{"compound": "MnFe8Ru3Pd4", "space_group": "P4mm", "method": "PBEsol", "remark": "doubtful", "unit cell volume [Å³]": 197.2, "number of formula units Z": 1}
{"compound": "lanthanum palladium manganese germanide LaPdMnGe₂", "space_group": "I-4m2, no. 119", "method": "PBEsol", "unit cell volume (Z = 2) [Å³]": 186.9, "volume per atom [Å³]": 18.69}
{"compound": "lithium magnesium iron oxide LiMgFeO₃", "space_group": "Imm2, no. 44", "method": "rigid-ion Morse (force field)", "unit cell volume (12 atoms) [Å³]": 105.6}
{"compound": "magnesium zinc selenide Mg₃Zn₄Se₇", "space_group": "R3m, no. 160", "method": "PBEsol", "unit cell volume (hexagonal axes) [Å³]": 1004, "number of atoms in the cell": 42}
{"compound": "La2PdZn4Al3", "space_group": "P-4m2", "method": "r2SCAN", "unit cell volume (10 atoms) [Å³]": 198.4}
{"compound": "Zr5S4", "space_group": "I4/m", "method": "PET-OMat-S (machine-learned potential)", "unit cell volume [Å³]": 367.2, "number of formula units Z": 2}
{"compound": "TlGaSeTe", "space_group": "P4mm, no. 99", "method": "r2SCAN", "unit cell volume (4 atoms) [Å³]": 110.9}
{"compound": "niobium tungsten sulfide NbWS₄", "space_group": "Cm, no. 8", "method": "r²SCAN+D3(BJ)", "unit cell volume (Z = 2) [Å³]": 221.9}